Computed values

crystal & space group & theory & result \\
\hline
orthorhombic Ca$_6$Au$_5$P & Cmmm, orthorhombic & r²SCAN & interband ε2 (3 eV) 5.6; interband ε2 (5 eV) 5.7 \\
Ti2Rh2Au & P4/mbm & r²SCAN & interband ε2 (0.5 eV) 62; interband ε2 (0.75 eV) 55; interband ε2 (1 eV) 39; interband ε2 (1.25 eV) 30; interband ε2 (1.5 eV) 26; interband ε2 (2 eV) 25 \\
rhombohedral YScPTe & R3m, rhombohedral & r²SCAN & interband ε2 (0.5 eV) 0.00; interband ε2 (0.75 eV) 0.01; interband ε2 (1 eV) 1.3; interband ε2 (1.25 eV) 6.5; interband ε2 (1.5 eV) 9.0; interband ε2 (2 eV) 11 \\
monoclinic K$_3$ScZr$_2$S$_6$ & C2/m, monoclinic & r²SCAN & interband ε2 (0.5 eV) 0.29; interband ε2 (0.75 eV) 0.05; interband ε2 (1 eV) 0.17; interband ε2 (1.25 eV) 0.56; interband ε2 (1.5 eV) 0.50; interband ε2 (2 eV) 0.44 \\